According to PET-OMAD-S (machine-learned potential), ordered CuIn₀.₇₅Ga₀.₂₅O₂ in P2/m has a volume of the conventional unit cell of 207.2 Å³ and a number of atoms in the cell of 16.

At the DFT-LDA level, NiCr₂O₄ in Fd-3m shows a unit cell volume of 526.4 Å³, a number of atoms in the cell of 56 and a volume per atom of 9.400 Å³.

At the SOGGA level, stannite Cu2ZnGeSe4 in I-42m shows a unit cell volume of 338.8 Å³, a number of formula units Z of 2 and a volume per atom of 21.18 Å³.

At the r²SCAN level, LiO₃ in Imm2 shows a cell volume of 77.68 Å³ and a number of formula units Z of 2.

According to r2SCANh, Pb₂Ti₃O₈ in P2₁/m has a conventional cell volume of 350.0 Å³ and a number of formula units Z of 2.

At the r²SCAN level, GeSi₅C₂ in P3m1 shows a conventional cell volume of 120.5 Å³ and a number of formula units Z of 1.

According to r²SCAN, YNiRhGe₂ in P4/nmm has a unit cell volume of 164.4 Å³ and a number of formula units Z of 2.

According to HSE, KSrSb in P4/nmm has a unit-cell volume of 266.4 Å³, a number of formula units Z of 2 and a volume per atom of 44.40 Å³.